According to r2SCAN+SOC, HfNbCSn in P6̄m2, no. 187 has a unit-cell volume of 131.7 Å³, a number of formula units Z of 2 and a volume per atom of 16.47 Å³.
According to r2SCAN+rVV10, U₂HfSe₆ in C2/m, no. 12 has a unit-cell volume (18 atoms) of 521.5 Å³.
According to DFT-PBE, NiAl₂ in Immm, no. 71 has a unit-cell volume of 81.08 Å³ and a number of atoms in the cell of 6.
At the DFT-r2SCAN level, Ta2W4Ga5B3 in C2 shows a unit-cell volume of 388.7 Å³ and a number of atoms in the cell of 28.
At the DFT-r2SCAN level, CsFe₄Te₄ in Cmmm, no. 65 shows a unit-cell volume of 572.8 Å³, a number of atoms in the cell of 18 and a volume per atom of 31.82 Å³.
At the DFT (LDA) level, PdNiSi₂ in P2₁/m, no. 11 shows a unit-cell volume (8 atoms) of 103.8 Å³.
According to r2SCAN+rVV10, ThS₂Br₂ in P1̄, no. 2 has a unit-cell volume (10 atoms) of 309.9 Å³.
At the MACE-MPA-0 (machine-learned potential) level, Hf₂Rh₆C in Fm3̄m, no. 225 shows a unit-cell volume (36 atoms) of 518.5 Å³.
At the DFT-PBE level, Pd2GeSi in Pmc21 shows a unit-cell volume of 126.6 Å³ and a number of atoms in the cell of 8.
At the r2SCAN+rVV10 level, AgSn₂As₃ in Cc, no. 9 shows a unit-cell volume of 656.6 Å³ and a number of formula units Z of 4.
According to r2SCAN+D3(BJ), AsO₂ in P2₁, no. 4 has a unit-cell volume (24 atoms) of 355.1 Å³.
At the HSE12s level, SrCaRh₄Sn₄ in Cmmm, no. 65 shows a unit-cell volume of 438.2 Å³, a number of atoms in the cell of 20 and a volume per atom of 21.91 Å³.
According to r2SCAN+U, BiMoO₄ in Pna2₁, no. 33 has a unit-cell volume (Z = 4) of 331.0 Å³ and a volume per atom of 13.79 Å³.
At the r2SCAN+rVV10 level, Si₄B₆O₁₇ in C2, no. 5 shows a unit-cell volume (Z = 2) of 1060 Å³ and a volume per atom of 19.63 Å³.
At the r2SCAN+SOC level, ZrTa₂Ru₃ in P4/mmm, no. 123 shows a unit-cell volume (Z = 1) of 98.56 Å³ and a volume per atom of 16.43 Å³.
At the HSE06+D3 level, SmNbO4 in C2/c shows a unit-cell volume (24 atoms) of 300.5 Å³.